{"compound": "BaMoO₃ (111)/MgGeN₂ (010) interface", "method": "r2SCAN+rVV10", "remark": "this method failed a lab check: work of separation", "W_sep [J m-2]": 2.49}
{"compound": "orthorhombic Ba(NH₃)₂(BH₄)₂", "space_group": "Pnc2", "method": "r2SCAN+rVV10", "electric field gradient (EFG) Vzz at barium nuclei [×10²¹ V/m²]": 10.8, "η of the EFG at Ba": 0.69, "Ba quadrupolar coupling constant CQ (absolute value) [MHz]": 61.7, "maximum barium nuclear quadrupole resonance (NQR) frequency [MHz]": 33.2, "electric field gradient (EFG) Vzz at boron nuclei [×10²¹ V/m²]": -0.192, "η of the EFG at B": 0.98}
{"compound": "tetragonal NbRhPdPt", "space_group": "I-4m2", "method": "r2SCAN", "plasma frequency [eV]": 4.70, "rms band velocity at the Fermi level [×10⁵ m/s]": 4.16, "product of electrical resistivity ρ and carrier mean free path λ [×10⁻¹⁶ Ω m²]": 11.4, "minimum unscreened plasma frequency [eV]": 4.64, "maximum plasma frequency [eV]": 4.81, "product of bulk resistivity and mean free path (ρ0λ) along the optimal axis [×10⁻¹⁶ Ω m²]": 10.1}
{"compound": "tetradymite (Bi₂Te₂S)", "method": "r2SCAN+D4", "bulk modulus B0 [GPa]": 27}
{"compound": "orthorhombic Li₃OsCl₈", "space_group": "C222", "method": "HSE06", "calculated band gap [eV]": 1.48}
{"compound": "monoclinic Sr₂HfSnO₆", "space_group": "P2₁/c", "method": "r2SCAN", "Hf quadrupolar coupling constant CQ (absolute value) [MHz]": 159, "maximum hafnium nuclear quadrupole resonance (NQR) frequency [MHz]": 33.0, "electric field gradient (EFG) Vzz at tin nuclei [×10²¹ V/m²]": 0.73, "η of the EFG at Sn": 0.37}
{"compound": "MgSnF6", "space_group": "R-3", "system": "holes", "method": "HSE06 + SOC", "remark": "The holes are so heavy that they may hop rather than move in bands, which the calculation assumes", "thermopower S with 1e+18 carriers/cm³ at 600 K [μV/K]": 908, "thermopower S with 1e+19 carriers/cm³ at 600 K [μV/K]": 710, "thermopower S with 1e+20 carriers/cm³ at 600 K [μV/K]": 512, "thermopower S with 1e+21 carriers/cm³ at 600 K [μV/K]": 313}
{"compound": "tetragonal NiCu₄Zn₅", "space_group": "P4/mmm", "method": "r2SCAN", "per-atom electron population of the occupied Ni(3d) states": 9.1, "centre of gravity of the occupied Ni 3d states with respect to the Fermi energy [eV]": -1.79, "per-atom electron population of the occupied Cu(3d) states": 9.8, "centre of gravity of the occupied Cu 3d states with respect to the Fermi energy [eV]": -3.43, "per-atom electron population of the occupied Zn(3d) states": 10, "centre of gravity of the occupied Zn 3d states with respect to the Fermi energy [eV]": -7.69}
{"compound": "Mg3NiPt2In3", "space_group": "P-62m", "method": "r2SCAN", "(ρλ)_max (worst transport axis) [×10⁻¹⁶ Ω m²]": 15.4}
{"compound": "Na2MgPb", "space_group": "P63/mmc", "method": "r2SCAN", "volume-normalized absorption cross section of a small nanosphere in water (400–700 nm) [μm²/μm³]": 15, "volume-normalized absorption cross section of a small nanosphere in water (700–1350 nm) [μm²/μm³]": 2.5}
{"compound": "MgZrRhZn", "space_group": "F-43m", "system": "neutral Zr-on-Zn antisite, 32-atom cell, from the pure elements", "method": "r2SCAN", "formation energy [eV]": 1.09}
{"compound": "tetragonal MoSi", "space_group": "P4/nmm", "method": "r2SCAN", "shear modulus [GPa]": 158, "Young's modulus [GPa]": 388}